{"formula": "amorphous Ge25Se75", "xc": "a learned potential", "density (d) [g/cm^3]": 3.883, "atomic density (N) [atoms/nm³]": 30.215, "average coordination number": 2.503}
{"formula": "CdBeS2", "sg": "#122", "xc": "r2SCAN+rVV10", "net magnetic moment μ [μB/atom]": 0.00}
{"formula": "TaTeSe", "sg": "#11", "xc": "r2SCAN+rVV10", "bulk modulus B0 [GPa]": 34}
{"formula": "ZnGa2Te3Se", "sg": "#1", "case": "hole transport", "xc": "HSE06+SOC", "(S²σ/τ)_max at T = 300 K [×10¹⁰ W/(m K² s)]": 5.8, "(S²σ/τ)_max at T = 600 K [×10¹⁰ W/(m K² s)]": 21, "(S²σ/τ)_max at T = 900 K [×10¹⁰ W/(m K² s)]": 39}